DFT results

Q: What does DFT (r2SCAN) give for Hf6PtZn5 [Immm, no. 71]?
A: The CIE 1976 lightness is 78, the CIELAB a* is 0.00, the CIELAB yellow-blue coordinate b* is 1 and the chroma in the CIE L*a*b* colour space is 1.

Q: What does DFT (r2SCAN) give for InGaSn [Fmmm, no. 69]?
A: The CIE 1976 lightness is 95, the CIELAB a* is 0.00, the CIELAB yellow-blue coordinate b* is -1 and the chroma in the CIE L*a*b* colour space is 1.

Q: What does DFT (r2SCAN) give for TaV2Rh [Ama2, no. 40]?
A: The CIE 1976 lightness is 87, the CIELAB a* is -2, the CIELAB yellow-blue coordinate b* is 6 and the chroma in the CIE L*a*b* colour space is 7.

Q: What does DFT (r2SCAN) give for La3Ir2Cu2Si4 [Immm, no. 71]?
A: The CIE 1976 lightness is 73, the CIELAB a* is -1, the CIELAB yellow-blue coordinate b* is 4 and the chroma in the CIE L*a*b* colour space is 4.

Task: estimate the DFT (r2SCAN) result for YTiTaIr2 [I-4m2].
Answer: CIE 1976 lightness 72, CIELAB a* 2, CIELAB yellow-blue coordinate b* 3 and chroma in the CIE L*a*b* colour space 4

Task: estimate the DFT (r2SCAN) result for PdAgGa4 [Fddd, no. 70].
Answer: CIE 1976 lightness 87, CIELAB a* -4, CIELAB yellow-blue coordinate b* 2 and chroma in the CIE L*a*b* colour space 4

Q: What does DFT (r2SCAN) give for YSc2SnB [P4/mmm, no. 123]?
A: The CIE 1976 lightness is 74, the CIELAB a* is 2, the CIELAB yellow-blue coordinate b* is -3 and the chroma in the CIE L*a*b* colour space is 4.

Task: estimate the DFT (r2SCAN) result for HfTa5C4 [C2/m, no. 12].
Answer: CIE 1976 lightness 75, CIELAB a* 0.00, CIELAB yellow-blue coordinate b* 3 and chroma in the CIE L*a*b* colour space 3